{"formula": "BaPb2Sn2Te5", "sg": "C2/m", "case": "temperature: 300", "xc": "PET-OMAD, anharmonic (SCPH), at 300 K (on a structure that the potential relaxed and DFT didn't)", "volume at 300 K by SCPH in a learned potential [Å³ per atom]": 35.08, "vibrational entropy at 300 K by SCPH in a learned potential [J/(mol K)]": 533}
{"formula": "Ga2SbP", "sg": "I-42d", "case": "temperature: 300", "xc": "PET-MAD, anharmonic (SCPH), at 300 K, on a structure that the potential relaxed and DFT didn't", "volume at 300 K by SCPH in a learned potential [Å³ per atom]": 24.32, "vibrational entropy at 300 K by SCPH in a learned potential [J/(mol K)]": 128.0}
{"formula": "Cs3RhClF5", "sg": "Cm", "case": "temperature: 300", "xc": "PET-MAD, anharmonic (SCPH), at 300 K, on a structure that the potential relaxed and DFT didn't", "volume at 300 K by SCPH in a learned potential [Å³ per atom]": 24.16, "vibrational entropy at 300 K by SCPH in a learned potential [J/(mol K)]": 365}
{"formula": "Zr2AuH2", "sg": "I4/mmm", "case": "temperature: 300", "xc": "PET-OMAD, anharmonic (SCPH), at 300 K (on a structure that the potential relaxed and DFT didn't)", "volume at 300 K by SCPH in a learned potential [Å³ per atom]": 13.30, "vibrational entropy at 300 K by SCPH in a learned potential [J/(mol K)]": 126.5}